Cs2PbCl6 in P-3m1 by DFT (PBEsol) → volume of the unit cell (Z = 1) 282.1 Å³, volume per atom 31.34 Å³
PoAlGaTe4 in I-4 by r2SCAN+D4 → unit-cell volume (14 atoms) 456.8 Å³, volume per atom 32.63 Å³
Hf2Zr3Se10 in I4/mmm by MACE-MPA-0 (machine-learned potential) → unit-cell volume (30 atoms) 709.7 Å³, volume per atom 23.66 Å³
YNbO4 in P2/c by SevenNet-l3i5 (machine-learned potential) → unit-cell volume (Z = 2) 152.1 Å³
TaNbMo2S8 in Imm2 by PBE+D3(BJ) → unit cell volume (24 atoms) 431.9 Å³
intermetallic Ca3Pt2Au in Cmmm, #65 by PET-MAD-S 1.6 (machine-learned potential) → unit cell volume (12 atoms) 259.7 Å³, volume per atom 21.64 Å³
intermetallic Ti2Bi in I4/mmm, #139 by HSE06 hybrid DFT → cell volume V (Z = 4) 240.1 Å³, volume per atom 20.01 Å³
intermetallic Zr2MoAu in Fm-3m, #225 by DFT-LDA → volume of the unit cell 291.0 Å³, number of formula units Z 4, volume per atom 18.19 Å³
intermetallic FeCoNi10 in C2/m, #12 by DFT (PBEsol) → volume of the unit cell 250.6 Å³, number of atoms in the cell 24, volume per atom 10.44 Å³
WMoP2Br2 in P-6m2 by rev-vdW-DF2 → unit-cell volume 111.8 Å³, number of formula units Z 1
AlInCu2Se2S2 in P1, #1 by r2SCAN meta-GGA → cell volume 170.6 Å³, number of formula units Z 1
intermetallic Mg2Au3Ag4 in C2/m, #12 by r2SCAN meta-GGA → unit cell volume (18 atoms) 312.2 Å³, volume per atom 17.35 Å³